DFT results

r2SCAN+rVV10 gives Y2GaP3 (Imm2, #44) (no spin) a mean atomic volume of 22.1 Å³ per atom.

r2SCAN meta-GGA predicts that the (3 1 0) face of Lu2ZnSe4 (Fd-3m, #227) has a γ_surf of 0.67 J/m^2.